DFT results

- Y₃CBi in Cmmm: r²SCAN second-order elastic constant C44 44.8 GPa, second-order elastic constant C55 37.5 GPa, second-order elastic constant C66 32.6 GPa
- C13H14Cl2CoN2 in Imm2: r²SCAN+rVV10 splitting between the top valence band and the next same-spin band 0.09 eV